Computed values

With r²SCAN, we obtain for Fe₂NiPd (space group C2/m) (remark: another spin order may be lower) a magnetic moment of 7.03 μB/formula unit.

With SCAN, we obtain for BaMoWO₆ (space group P312) (remark: another spin order may be lower) a magnetic moment per formula unit of 2.00 μB.

With r²SCAN, we obtain for Sr₄V₄O₁₁ (space group Pm) a total magnetic moment of 0.00 μB per formula unit.

Calculations on PdSi (space group P4/nmm) with r²SCAN yield a total magnetic moment per formula unit of 0.00 μB.

With r2SCAN+rVV10, we obtain for MnU₂N₂ (space group I4/mmm) a net moment per formula unit of 0.54 μB.

With LDA (VWN), we obtain for URuSn₅ (space group P4/mmm) (remark: another spin order may be lower) a magnetic moment of 2.29 μB per formula unit.

With r²SCAN, we obtain for HfNiAl (space group Pnma) a magnetic moment of 0.00 μB/formula unit.

With LDA, we obtain for FeNb₂S₆ (space group Cc) (remark: another spin order may be lower) a total magnetization per formula unit of 0.71 Bohr magnetons.

With r2SCAN+U, we obtain for SrFeO2Br (space group C2/m) a net moment per formula unit of 0.00 μB.

With HISS, we obtain for MnAu₂Al (space group Pmmm) a net moment per formula unit of 0.00 μB.

With HSEsol, we obtain for Ta3Co7RuAl (space group P3m1) (remark: another spin order may be lower) a total magnetic moment of 14.25 μB per formula unit.

With r2SCAN+rVV10, we obtain for Rb₂AgBi (space group P6₃/mmc) a total spin moment of 0.00 μB/formula unit.

Calculations on AgFeS₂ (space group P6₃/mmc) with HSE06 (remark: another spin order may be lower) yield a net magnetic moment of 1.0 μB/formula unit.

Calculations on CsK(ClO4)2 (space group R-3m) with r²SCAN yield a magnetic moment of 0.00 μB/formula unit.

Calculations on Ca4Al5B11O28 (space group P2) with r²SCAN yield a total spin moment of 0.00 μB per formula unit.

Calculations on KNi₃F₁₀ (space group I4̄2m) with r²SCAN yield a total magnetic moment of 0.00 μB per formula unit.